Simulation summary

C3H5NO2SZn (P2_12_12_1, no. 19) was studied in r2SCAN and r2SCAN+rVV10, where its static permittivity equals 5.5.
ordered Na1.5Li0.5SnO3 (P1, no. 1) was studied in PBEsol, where its static permittivity equals 7.3.
Within r2SCAN and r2SCAN+rVV10, In4As3P (Pmm2) is found to have a static permittivity of 15.0.
gamma-FeNaO2 was studied in r2SCAN+U and HSE06, where its static permittivity equals 7.0.
Al2GaO12P3 (C2, no. 5) was studied in r2SCAN, where its static permittivity equals 4.8.
Within B3LYP, langasite-type Ga3O14Si2Sr3Ta is found to have a static permittivity of 13.4. Experiment gives it a static permittivity of 11.8 (langasite type, single crystal, along a, 298 K).
Within r2SCAN and r2SCAN+rVV10, BrSe2Tl5 (I4/mcm, no. 140) is found to have a static permittivity of 37.7.
Within r2SCAN and r2SCAN+rVV10, AsGaSSi (P3m1, no. 156) is found to have a static permittivity of 9.1.
Within r2SCAN, H3KMg (Pm-3m, no. 221) is found to have a static permittivity of 8.5.
Within r2SCAN, ordered Mg0.25Zn0.75O (Pmn2_1, no. 31) is found to have a static permittivity of 7.9.
Gd5La3O12 (I2_12_12_1, no. 24) was studied in r2SCAN and HSE06, where its static permittivity equals 15.9.
GeKNaO3 (Pna2_1, no. 33) was studied in r2SCAN, where its static permittivity equals 8.4.
Within r2SCAN, GeSiO4 (I41md) (+3% biaxial strain in the (001) plane, other dimensions held) is found to have a static permittivity of 22.9.
Se (C222_1, no. 20) was studied in r2SCAN and r2SCAN+rVV10, where its static permittivity equals 8.2. Measurements on Se (amorphous) find a static permittivity of 6 (298 K, at 1 kHz).
Within r2SCAN, PtGeTe (P213) is found to have a static permittivity of 32.8.
Within PBEsol, In2O3 (C2/m, no. 12) (remark: doubtful) is found to have a static permittivity of 23.4.